Crystal  Symmetry  Case  Theory  Remark  Theoretical band gap Eg [eV]
orthorhombic Fe₂O(BO₃)  Pmc2₁  -  HSE06  -  0.76
T′-phase Nd₂CuO₄  -  lattice parameters and atomic positions from r2SCAN+U  r2SCANh  4f levels left out  1.64
rhombohedral Te₂Se  R3m  at p = 0.5 GPa  LDA  doubtful: the k-points may have missed a band edge, or a crossing of bands  0.24
stannite CuZn₂InS₄  I4̄2m  -  HSE06+D3  -  2.20